Computed values

[r²SCAN] rhombohedral Zn17HfCa (space group #160): L* (CIELAB colour) = 82, a* value = 1, b* coordinate in CIELAB colour space = -4, CIELAB chroma C* = 4
[r²SCAN] monoclinic In5Pt2La4 (space group #10): L* (CIELAB colour) = 77, a* value = 3, b* coordinate in CIELAB colour space = 5, CIELAB chroma C* = 6
[r²SCAN] tetragonal Al4InRhY (space group #123): L* (CIELAB colour) = 76, a* value = -3, b* coordinate in CIELAB colour space = 2, CIELAB chroma C* = 3
[r²SCAN] SrMg2Cu4 (space group I4/mcm): L* (CIELAB colour) = 83, a* value = 4, b* coordinate in CIELAB colour space = 4, CIELAB chroma C* = 6